Calculated properties

| Formula | Symmetry | System | Functional | Remark | Result | experiment |
|---|---|---|---|---|---|---|
| ScTeBr | Pmmn | - | HSE06 | - | computed least direct gap 1.36 eV; computed band gap with spin-orbit coupling 1.17 eV; computed least direct gap with spin-orbit coupling 1.25 eV | - |
| Ag3MgSc4 | Pmmm | - | r²SCAN | - | resistivity at 300 K 38.5 μΩ cm | - |
| CN | Pnnm | - | HSE06 | - | volume 6.1 Å³ per atom | - |
| AgAu2 | Pnma | - | r²SCAN | - | formation energy -0.06 eV per atom | - |
| La2NiPt4Sn3 | P-4m2 | - | r²SCAN | - | electrons per atom (filled shells, Pt 5d) 9.1; band centre from the Fermi level (filled shells, Pt 5d) -3.46 eV; electrons per atom (filled shells, Sn 5s) 1.4; band centre from the Fermi level (filled shells, Sn 5s) -8.06 eV; electrons per atom (filled shells, Sn 5p) 2.8; band centre from the Fermi level (filled shells, Sn 5p) -3.43 eV | - |
| As2Cu2GeS2Si | R3m | 1 + 1 superlattice | LDA | doubtful: it includes the strain energy of another functional's geometry | formation energy -0.28 eV per atom | - |
| zinc selenide (001) covered by palladium | - | - | r²SCAN | - | interface energy 0.61 J/m² | - |
| HfInZr2 | P4/mmm | - | r²SCAN | - | interband ε2 (0.5 eV) 21; interband ε2 (0.75 eV) 35; interband ε2 (1 eV) 27; interband ε2 (1.25 eV) 29; interband ε2 (1.5 eV) 30; interband ε2 (2 eV) 22 | - |
| Al4CoCuNi2 | P4mm | neutral antisite Co on the Ni sublattice (site 1 of 2), 32-atom cell, from the pure elements | vdW-DF2 | doubtful: it includes the strain energy of another functional's geometry | formation energy 0.05 eV | - |
| Ni3RhPt2 | P4/mmm | - | r²SCAN | - | interband ε2 (0.5 eV) 103; interband ε2 (0.75 eV) 52; interband ε2 (1 eV) 43; interband ε2 (1.25 eV) 36; interband ε2 (1.5 eV) 34; interband ε2 (2 eV) 24 | - |
| Ag2BePt2 | P63/mmc | - | r²SCAN | - | formation energy -0.32 eV per atom | - |
| Ga3La2Pd5 | Ibam | - | r²SCAN | - | mean Bader basin volume (La) 21.5 Å³; mean Bader basin volume (Pd) 21.0 Å³; mean Bader basin volume (Ga) 15.3 Å³ | - |
| Sc4ZrO | C2/c | (100) surface, ending in half a plane of O over Sc | r²SCAN | - | outer atoms move out from slab middle (O) -0.38 Å | - |
| GaAlTe3 | Cc | N on Te's site, site 4a at 0.36 0.42 0.62 | r2SCAN+rVV10 with HSE06 band edges | - | transition level above valence band (0/-1) 0.04 eV; transition level below conduction band (0/-1) 1.36 eV | - |
| Hf2NRu | Immm | - | PET-OMat-S (machine-learned potential) | - | lowest optical phonon at the zone centre (negative if imaginary) -89.44 cm⁻¹ | - |
| GeO2 | I-4m2 | - | HSE06 | - | highest zone-centre vibration of the computed cell 984.3 cm⁻¹ | - |
| Co2La2Y | C2/c | - | r²SCAN | - | field gradient Vzz (La) 13.9 ×10²¹ V/m²; field gradient's asymmetry (La) 0.71; quadrupole coupling size (La) 69.5 MHz; highest NQR line (La) 14.1 MHz; field gradient Vzz (Y) 7.97 ×10²¹ V/m²; field gradient's asymmetry (Y) 0.87 | - |
| CeIr | P63/mmc | - | HISS | - | volume 22.4 Å³ per atom | - |
| CaO6VY2 | P1 | - | r2SCAN+U | - | elastic constant (C45) -0.6 GPa; elastic constant (C46) -11.1 GPa; elastic constant (C56) -3.0 GPa | - |
| Cr6PdS8 | R-3 | - | r²SCAN | - | energy above hull 149 meV/atom; cohesive energy 4.05 eV/atom; density 4.17 g/cm³ | - |
| F3Rb2 | Cmc21 | - | r²SCAN | - | energy above hull 50 meV/atom; cohesive energy 3.15 eV/atom; density 3.81 g/cm³ | - |
| ScCuSnS3 | P21/m | - | GGA-PBEsol | - | lowest optical phonon at the zone centre (negative if imaginary) 34.11 cm⁻¹ | - |
| C19H14O4 | P-1 | - | r2SCAN+rVV10 | - | volume 9.2 Å³ per atom | - |
| Fr2ThI6 | P-3m1 | - | LDA | doubtful: it includes the strain energy of another functional's geometry | formation energy -1.68 eV per atom | - |
| ScVO3 | Pnma | - | r2SCAN+U and HSE06 | - | electronic permittivity 5.00; ionic permittivity 15.9; refractive index 2.24; birefringence 0.207; reflectance below the gap 0.146; electronic polarisability 7.05 Å³ per formula unit | - |
| Cu3O6Se | Cmcm | - | r2SCAN+U | - | energy above hull 62 meV/atom; density 4.75 g/cm³ | - |
| AgAu2Sb2Sn | P-4m2 | - | PET-OMat-S (machine-learned potential) | - | shear modulus (Hill average) 4.88 GPa; Young's modulus (Hill average) 14.29 GPa; elastic constant C11 77.68 GPa; elastic constant C12 71.33 GPa; elastic constant C13 62.56 GPa; elastic constant C33 74.09 GPa | - |
| Fe2GaLa | Pmma | - | r²SCAN | - | shear modulus 40.7 GPa; Young's modulus 104 GPa; Poisson ratio 0.27; density 7.06 g/cm³; hydrostatic bulk modulus 74.5 GPa; universal anisotropy index 0.74 | - |
| wurtzite cadmium sulfide | P63mc | +2% biaxial strain in the (10-10) plane | rSCAN | - | hole mass (harmonic mean over directions) 0.386 m_e | unstrained CdS (P63mc): hole mass 0.81 m_e (300 K) |
| CaGa2Ni | Cmcm | - | r²SCAN | - | absorption of a small sphere in water (400 to 700 nm) 21 μm²/μm³; absorption of a small sphere in water (700 to 1350 nm) 6.0 μm²/μm³ | - |
| Ga2Sc2Zn | C2/m | - | r²SCAN | - | electrons per atom (filled shells, Ga 4p) 2.9; band centre from the Fermi level (filled shells, Ga 4p) -2.53 eV | - |
| In0.75Ga0.25As0.25P0.75/Al0.625Ga0.375As0.625P0.375 heterojunction, strained to GaAs0.75Sb0.25 (110) | - | - | HSE06 + spin-orbit coupling | - | electron barrier from the first layer into the second 0.415 eV; hole barrier from the first layer into the second 0.116 eV; computed first layer's gap 1.300 eV; computed second layer's gap 1.831 eV | - |